## tetragonal Fe5 Ni1 Pt4 (P4/mmm), [001] axis strained uniaxially by -0.75%
GGA-PBEsol results
DOS within ~0.2 eV of EF: 0.706 states/eV per atom
spin polarisation in the vicinity of the Fermi level: -41.31 %
largest on-site spin moment: 2.874 μB
axial stress under uniaxial loading (tensile positive): -1.739 GPa

## monoclinic Mn1 O8 W2 Y1 (P2/c)
r²SCANh results
largest atomic magnetic moment: 4.15 μB
saturation magnetisation μ_0M_s: 0.33 T
E(lowest non-FM order) − E(FM): 6 meV per magnetic atom